In1 N2 Sc1 (#156); PET-MAD-S 1.6 (machine-learned potential); volume of the conventional unit cell (4 atoms) 59.86 Å³; volume per atom 14.96 Å³